Simulation summary

MgZr2N (R-3m), dilute Sr solute by DFT-r2SCAN → heat of solution of Sr 1.58 eV, heat of solution of Sr at saturation 2.08 eV, change of volume by one atom of Sr 9.4 Å³